First-principles data

| crystal | symmetry | method | shear modulus [GPa] | modulus of elasticity in tension [GPa] | ν | density [g/cc] | bulk modulus [GPa] | universal anisotropy |
|---|---|---|---|---|---|---|---|---|
| tetragonal EuNi2Ge2 | I4/mmm | r2SCAN | 44.1 | 115 | 0.30 | 8.17 | 95.2 | 0.42 |